First-principles data

Crystal; Symmetry; Theory; ΔH_mix relative to Fe2Al3 (I4/mmm) and Mn2Al3 (I4/mmm) [meV per atom]; Poisson's ratio (Voigt–Reuss–Hill average); Polycrystalline longitudinal sound velocity [km s⁻¹]; Transverse wave speed c_T in a polycrystalline solid [km s⁻¹]; Debye temperature Θ_D from the average sound velocity [K]
MnFeAl3; No. 63; DFT (PBEsol); 18.48; 0.309; 6.949; 3.654; 525.4